PbSe (lead selenide) in P63mc; r2SCAN+rVV10; volume of the conventional unit cell: 118.4 Å³; number of formula units Z: 2
Nb4NiB5 in Cmcm; PBE; conventional cell volume (40 atoms): 430.0 Å³
B1 zirconium nitride; PET-OMAD-S (machine-learned potential); unit cell volume (8 atoms): 94.21 Å³
TiSi2O6 in P-31m; WC; cell volume V: 78.10 Å³; number of atoms in the cell: 9
BaSnZrTiO6 in P4mm; SevenNet-0 (machine-learned potential); unit cell volume (10 atoms): 146.0 Å³
ordered Al0.75In1.25O3 in Imm2; HSE06; volume of the conventional unit cell: 465.3 Å³; number of atoms in the cell: 40
Zr2TaAlC2 in P63/mmc; r2SCAN; volume of the unit cell (12 atoms): 180.1 Å³
AlGa2B3N3P3 in P-62m; PBEsol+D3(BJ); unit cell volume: 167.9 Å³; number of formula units Z: 1
Y2RuInC in P4/mmm; r2SCAN; unit cell volume: 99.00 Å³; number of formula units Z: 1
CaGeN in R-3m; r2SCAN; volume of the unit cell (hexagonal axes, Z = 6): 326.0 Å³
CdAsO2Cl in P21; HSE06+D3; unit cell volume: 166.6 Å³; number of atoms in the cell: 10
InAl4Sb5 in Imm2; PBE; unit-cell volume: 627.4 Å³; number of formula units Z: 2
CsAu(N3)4 in C2/c; r2SCAN; volume of the conventional unit cell: 964.9 Å³; number of formula units Z: 4
KRb3Pd2O4 in Cm; r2SCAN; unit cell volume: 349.7 Å³; number of formula units Z: 2
WO3 (tungsten(VI) oxide) in P21/c; r2SCAN+rVV10; unit cell volume (16 atoms): 203.8 Å³
Mg2Ge2PSb3 in C2; HSE06; unit cell volume: 458.6 Å³; number of formula units Z: 2; volume per atom: 28.66 Å³